Simulation summary

| crystal | space group | functional | result |
|---|---|---|---|
| CuGe2SiP4 | I-42m | r2SCAN | average Bader volume of Cu 14.2 Å^3; average Bader volume of Ge 17.3 Å^3; average Bader volume of Si 9.1 Å^3; average Bader volume of P 23.8 Å^3 |
| Ca4Ir2Zn3 | C2/m | r2SCAN | average Bader volume of Ca 17.6 Å^3; average Bader volume of Ir 32.2 Å^3; average Bader volume of Zn 25.0 Å^3 |
| LuFe4Al8 | I4/mmm | r2SCAN | average Bader volume of Lu 14.6 Å^3; average Bader volume of Fe 20.7 Å^3; average Bader volume of Al 11.1 Å^3 |
| CaCl2-type PtO2 | - | r2SCAN | average Bader volume of Pt 12.4 Å^3; average Bader volume of O 9.9 Å^3 |
| CaBi2Cu2O4Te2 | I4/mmm | r²SCAN+rVV10 | average Bader volume of Ca 11.2 Å^3; average Bader volume of Bi 22.3 Å^3; average Bader volume of Cu 13.7 Å^3; average Bader volume of O 14.2 Å^3; average Bader volume of Te 33.5 Å^3 |
| KNd(SO4)2 | P-1 | r2SCAN | average Bader volume of K 18.2 Å^3; average Bader volume of Nd 16.4 Å^3; average Bader volume of S 3.4 Å^3; average Bader volume of O 14.7 Å^3 |
| Sc3Co2Zn9 | Immm | r2SCAN | average Bader volume of Sc 11.8 Å^3; average Bader volume of Co 14.7 Å^3; average Bader volume of Zn 16.7 Å^3 |
| NiRh12Ir3 | P4/mmm | r2SCAN | average Bader volume of Ni 10.5 Å^3; average Bader volume of Rh 13.5 Å^3; average Bader volume of Ir 15.2 Å^3 |